formula & symmetry & functional & result \\
\hline
Sc2Sn3S7 & C2/m & r²SCAN+rVV10 & unit cell volume 603.1 Å³; number of formula units Z 2 \\
CaLa$_{2}$VO$_{6}$ & R$\bar{3}$, rhombohedral & HSE06 hybrid DFT & unit cell volume (hexagonal axes, 30 atoms) 397.1 Å³ \\
RhPd$_{2}$Pt$_{2}$ & C2/m, monoclinic & r2SCAN meta-GGA & cell volume V (10 atoms) 149.0 Å³ \\
Ru$_{2}$VO$_{4}$F$_{2}$ & Pc, monoclinic & r²SCAN+U & unit cell volume 197.3 Å³; number of formula units Z 2; volume per atom 10.96 Å³ \\
eringaite (Ca$_{3}$Sc$_{2}$Si$_{3}$O$_{12}$) & - & r2SCAN meta-GGA & unit cell volume 1835 Å³; number of atoms in the cell 160 \\
Au$_{4}$NF & P$\bar{4}$3m, cubic & PBE+D3(BJ) & volume of the unit cell (6 atoms) 112.5 Å³; volume per atom 18.74 Å³ \\
BaO6 & C2/c & DFT (PBEsol) & cell volume V 417.6 Å³; number of atoms in the cell 28; volume per atom 14.91 Å³ \\
Si$_{2}$CN$_{4}$ & Aea2, orthorhombic & DFT (PBEsol) & cell volume (Z = 4) 373.9 Å³; volume per atom 13.35 Å³ \\